formula & space group & system & method & result \\
\hline
LaScF$_{6}$ & Fm$\bar{3}$m, #225 & - & r²SCAN & formation energy from the elements -4.28 eV atom⁻¹ \\
fluorite-type PtSn$_{2}$ & - & +3% [111] uniaxial strain, lateral dimensions fixed & LDA & N(E) within ~0.2 eV of E$_{F}$ 0.368 states/eV per atom; average Fermi velocity 8.669 10⁵ m/s \\